DFT results

r²SCAN+rVV10 run on Rb9Sc8O16 (P-6m2, No. 187) finished: magnetic moment = 0.00 μB per formula unit
r²SCAN+rVV10 run on SrCaCl2F2 (P4/nmm, No. 129) finished: magnetic moment = 0.00 μB per formula unit
r²SCAN+rVV10 run on Ru3Sn4Sb3 (Im-3m, No. 229) finished: magnetic moment = 0.00 μB per formula unit
PBE0 run on C15 LuRh2 finished: magnetic moment = 0.00 μB per formula unit